DFT results

Compound & Symmetry & System & Functional & Remark & Result & observed \\
\hline
NpS2Cl2 & C2/m & - & r2SCAN+rVV10 & - & centroid of the occupied Cl 3p PDOS (E_VBM = 0) -3.07 eV & - \\
magnesium nickel aluminum silicide (Mg3NiAl3Si2) & P-62m & - & r2SCAN & - & Re(ε) at 633 nm 3.7; imaginary part of the dielectric constant at a wavelength of 633 nm 38 & - \\
Hf3SnO8 & P2 & Sn vacancy, in the growth that favours it most & r2SCAN with HSE06 band edges & - & formation energy in the +4 charge state with the Fermi level at the valence band maximum 3.24 eV; formation energy in the +3 charge state with the Fermi level at the valence band maximum 3.90 eV; formation energy in the +1 charge state with the Fermi level at the valence band maximum 6.13 eV; formation energy in the 0 charge state with the Fermi level at the valence band maximum 7.91 eV; formation energy in the -3 charge state with the Fermi level at the valence band maximum 13.25 eV; formation energy in the -4 charge state with the Fermi level at the valence band maximum 15.30 eV & - \\
BaCo2(AsO4)2 & P-1 & - & r2SCAN+U & - & Néel temperature 4.8 K; TMF 9.4 K; Weiss constant θ -10 K; magnon band width 2.1 meV; maximum spin wave speed c_max 0.95 km s⁻¹; minimum spin-wave velocity 0.27 km s⁻¹ & BaCo2(AsO4)2 (R-3): Néel temperature 5.4 K (single crystal, helimagnetic order, susceptibility and neutron diffraction), Curie-Weiss temperature -90 K (single crystal, along c, Curie-Weiss fit above 150 K) \\
magnesium rhodium fluoride (MgRhF5) & C2/c & - & r2SCAN & - & splitting of the top two valence bands 0.02 eV & - \\
NiAg2Cu4 intermetallic & R3m & at 5 GPa & PBEsol & - & cell volume per atom 12.5 Å³ per atom & - \\
cesium platinum hydride (Cs2PtH6) & Fm-3m & mobile holes (h⁺) & r2SCAN with spin–orbit coupling & - & (S²σ/τ)_max at T = 300 K 12 ×10¹⁰ W/(m K² s); (S²σ/τ)_max at T = 600 K 15 ×10¹⁰ W/(m K² s); (S²σ/τ)_max at T = 900 K 14 ×10¹⁰ W/(m K² s) & - \\
hexagonal zinc oxide (0001)A covered by hexagonal Zr3Al3C5(0001) & - & - & r2SCAN+rVV10 & - & shortest distance across the interface 1.85 Å; interfacial dipole 0.729 eV & - \\
lanthanum palladium sulfide (La2PdS3) & C2/c & mobile holes (h⁺) & HSE06 with spin–orbit coupling & - & S (300 K, doping 1e+18 cm⁻³) 572 μV/K; S (300 K, doping 1e+19 cm⁻³) 375 μV/K; S (300 K, doping 1e+20 cm⁻³) 187 μV/K; S (300 K, doping 1e+21 cm⁻³) 38 μV/K & - \\
VMnRu intermetallic & I4mm & - & r2SCAN & - & unscreened Drude plasma frequency ħω_p 3.18 eV; lowest principal unscreened plasma frequency 2.28 eV; lowest plasmon energy 11.70 eV; solar-weighted absorptance of an optically thick sample 40 %; VLT (10 nm film) 12 %; hyperbolic spectral bandwidth Δ(ħω) 0.00 eV & - \\
Pd2SbTe3 & P-3m1 & - & HISS & - & density of states within about 0.4 eV of the Fermi energy 0.360 states/eV per atom & - \\
ordered Cs0.25Rb0.75Br & Cmmm & - & r2SCAN with spin–orbit coupling & - & SOC-induced valence-band spin splitting 0.00 meV; valence-band spin-splitting coefficient α 0.00 eV Å; conduction-electron spin splitting 0.00 meV; spin-splitting coefficient α for conduction electrons 0.00 eV Å & - \\
C7H2Ag2O6 & C2/c & negative charge carriers (e⁻) & HSE06 with spin–orbit coupling & The electrons are so heavy that they may hop rather than move in bands, which the calculation assumes & S (900 K, doping 1e+18 cm⁻³) -827 μV/K; S (900 K, doping 1e+19 cm⁻³) -629 μV/K; S (900 K, doping 1e+20 cm⁻³) -430 μV/K; S (900 K, doping 1e+21 cm⁻³) -228 μV/K & - \\
Cs2RuO3 & P-62c & - & r2SCAN+rVV10 & - & average Cs Bader charge 0.86 e; average Ru Bader charge 1.34 e; average O Bader charge -1.02 e & - \\
U2RuGa8 intermetallic & P4/mmm & ε = +2.4% along [001], all other strain components zero & r2SCAN & not the ground state; doubtful & net magnetic moment μ 0.46 μB/atom & - \\
barium calcium bismuth oxide (Ba2CaBiO6) & R-3 & - & r2SCAN & - & Fermi-level DOS including spin-orbit effects 0.60 per eV per atom & - \\